Task: estimate the r²SCAN result for YAcPuO6 (P-31c).
Answer: valence-band effective DOS at 300 K 5.3e+20 cm⁻³, splitting between the top valence band and the next same-spin band 0.00 eV and splitting between the highest spin-up and highest spin-down valence states 1.24 eV

Task: estimate the r²SCAN+rVV10 result for Na2UNp2S6 (C2/m).
Answer: valence-band effective DOS at 300 K 3.7e+19 cm⁻³, splitting between the top valence band and the next same-spin band 0.31 eV and splitting between the highest spin-up and highest spin-down valence states 2.20 eV

Task: estimate the r²SCAN+rVV10 result for Rb3LiU3Se8 (R-3m, no. 166).
Answer: valence-band effective DOS at 300 K 3.7e+20 cm⁻³, splitting between the top valence band and the next same-spin band 0.00 eV and splitting between the highest spin-up and highest spin-down valence states 0.98 eV

Q: What does r²SCAN give for NpZn3As3 (R-3, no. 148)?
A: The valence-band effective DOS at 300 K is 8.7e+18 cm⁻³, the splitting between the top valence band and the next same-spin band is 0.06 eV and the splitting between the highest spin-up and highest spin-down valence states is 0.68 eV.

Task: estimate the r²SCAN+U result for cobalt(II) niobate (Pbcn, no. 60).
Answer: valence-band effective DOS at 300 K 1e+20 cm⁻³, splitting between the top valence band and the next same-spin band 0.00 eV and splitting between the highest spin-up and highest spin-down valence states 0.27 eV

Q: What does r²SCAN+U give for Rb3CoO3 (P6_3/m, no. 176)?
A: The valence-band effective DOS at 300 K is 2e+21 cm⁻³, the splitting between the top valence band and the next same-spin band is 0.00 eV and the splitting between the highest spin-up and highest spin-down valence states is 0.64 eV.